Computed values

1. BiAl2PTe4 (P2/m, No. 10): PET-OMAD-S (machine-learned potential) Hill shear modulus 17.88 GPa, Young's modulus E in the Hill approximation 48.55 GPa, νH 0.358, polycrystalline P-wave velocity 3.538 km s⁻¹, transverse elastic wave velocity in the polycrystal 1.665 km s⁻¹, Debye temperature from elastic wave velocities 188.6 K
2. BaSrCdSb2 (barium strontium cadmium antimonide) (Cmc21, No. 36): MACE-MPA-0 (machine-learned potential) Hill shear modulus 17.56 GPa, Young's modulus E in the Hill approximation 43.97 GPa, νH 0.252, polycrystalline P-wave velocity 3.132 km s⁻¹, transverse elastic wave velocity in the polycrystal 1.803 km s⁻¹, Debye temperature from elastic wave velocities 181.0 K
3. BiS2 (C2/m): rev-vdW-DF2 Hill shear modulus 9.41 GPa, Young's modulus E in the Hill approximation 24.84 GPa, νH 0.320
4. V3IrRh intermetallic (Cmcm, No. 63): PET-OMat-S (machine-learned potential) Hill shear modulus 69.95 GPa, Young's modulus E in the Hill approximation 188.2 GPa, highest zone-center phonon frequency of the computed cell 311.7 cm^-1, energy relative to the Cmmm ordering 0.048 meV/atom, νH 0.345, polycrystalline P-wave velocity 5.244 km s⁻¹
5. Ga4PAs2Sb (R3m, No. 160): MACE-MPA-0 (machine-learned potential) Hill shear modulus 30.69 GPa, Young's modulus E in the Hill approximation 78.53 GPa, C11 103.2 GPa, C12 36.79 GPa, C13 33.21 GPa, C33 122.5 GPa
6. Al4Sb3As (Pm-3m, No. 221): PET-OMat-S (machine-learned potential) Hill shear modulus 10.52 GPa, Young's modulus E in the Hill approximation 30.04 GPa, highest zone-center phonon frequency of the computed cell 219.1 cm^-1, νH 0.428
7. RuZn2Si (ruthenium zinc silicide) (P63/mmc, No. 194): PET-OMat-S (machine-learned potential) Hill shear modulus 51.66 GPa, Young's modulus E in the Hill approximation 137.1 GPa, C11 224.2 GPa, C12 158.2 GPa, C13 66.35 GPa, C33 188.6 GPa
8. Ni2CuAl intermetallic (P4/mmm, No. 123): EAM (force field) (remark: doubtful: it relaxed to a cell whose proportions differ from the given one's by over 8%) Hill shear modulus 31.85 GPa, Young's modulus E in the Hill approximation 82.10 GPa, C11 88.40 GPa, C12 59.85 GPa, C13 51.75 GPa, C33 81.88 GPa
9. Pb2HgSnSe4 (lead mercury tin selenide) (P2/m, No. 10): MACE-MPA-0 (machine-learned potential) Hill shear modulus 10.16 GPa, Young's modulus E in the Hill approximation 28.38 GPa, νH 0.397, polycrystalline P-wave velocity 2.751 km s⁻¹, transverse elastic wave velocity in the polycrystal 1.140 km s⁻¹, Debye temperature from elastic wave velocities 126.7 K
10. Hf3Mn5Zn2 intermetallic (Amm2, No. 38): PET-OMat-S (machine-learned potential) Hill shear modulus 53.75 GPa, Young's modulus E in the Hill approximation 139.2 GPa, νH 0.295, polycrystalline P-wave velocity 4.179 km s⁻¹, transverse elastic wave velocity in the polycrystal 2.255 km s⁻¹, Debye temperature from elastic wave velocities 305.4 K
11. Mg4SiGe (R-3m, No. 166): r²SCAN Hill shear modulus 50.96 GPa, Young's modulus E in the Hill approximation 118.2 GPa, C11 125.7 GPa, C12 23.80 GPa, C13 24.41 GPa
12. ScAlO3 (scandium aluminum oxide) (R32, No. 155): PBEsol Hill shear modulus 105.7 GPa, Young's modulus E in the Hill approximation 271.8 GPa, C11 376.5 GPa, C12 161.8 GPa, C13 128.3 GPa; vs measured: ScAlO3 (perovskite, Pnma): shear modulus 140 GPa (isotropic aggregate value)
13. GaAlO3 (R3c): PET-OMAD-S (machine-learned potential) Hill shear modulus 120.9 GPa, Young's modulus E in the Hill approximation 307.3 GPa, C11 414.6 GPa, C12 161.9 GPa, C13 120.9 GPa, C33 384.9 GPa
14. Ba2Au3 intermetallic (Cmcm, No. 63): PET-OMAD-S (machine-learned potential) Hill shear modulus 14.31 GPa, Young's modulus E in the Hill approximation 38.26 GPa, νH 0.337, polycrystalline P-wave velocity 2.440 km s⁻¹, transverse elastic wave velocity in the polycrystal 1.210 km s⁻¹, Debye temperature from elastic wave velocities 131.0 K
15. VRuFeIn intermetallic (F-43m, No. 216): PET-OMat-S (machine-learned potential) Hill shear modulus 65.68 GPa, Young's modulus E in the Hill approximation 176.9 GPa, C11 270.6 GPa, C12 153.1 GPa, C44 70.75 GPa, νH 0.347
16. V3MoRu12 intermetallic (Imm2, No. 44): r²SCAN Hill shear modulus 130.6 GPa, Young's modulus E in the Hill approximation 341.7 GPa, highest zone-center phonon frequency of the computed cell 265.3 cm^-1, νH 0.308, polycrystalline P-wave velocity 6.494 km s⁻¹, transverse elastic wave velocity in the polycrystal 3.422 km s⁻¹
17. Zn2SeTe (R3m, No. 160): Stillinger-Weber (force field) Hill shear modulus 30.06 GPa, Young's modulus E in the Hill approximation 79.38 GPa, C11 132.5 GPa, C12 61.53 GPa, C13 45.42 GPa, C33 102.7 GPa